Simulation summary

Calculations on Al2 Pd5 Pt5 in C2/m with r²SCAN yield a volume of the conventional unit cell (Z = 2) of 354.5 Å³.
Calculations on Au1 Pd1 Sc2 in Fm-3m with HSE06 yield a conventional cell volume (Z = 4) of 300.4 Å³.
With GAM, we obtain for Ba4SiP in P4/mmm a cell volume of 246.0 Å³, a number of formula units Z of 1 and a volume per atom of 41.00 Å³.
Calculations on TaMnPd6 in P4/mmm with r²SCAN yield a unit-cell volume of 120.3 Å³ and a number of atoms in the cell of 8.